Computed values

[r2SCAN] ordered Sr3.5Ca0.5RhO6 (R32): C_V at 50 K = 41 J/(mol K), C_V at 100 K = 110 J/(mol K), C_V at 200 K = 195 J/(mol K), C_V at 298 K = 231 J/(mol K), C_V at 600 K = 262 J/(mol K), C_V at 1000 K = 270 J/(mol K)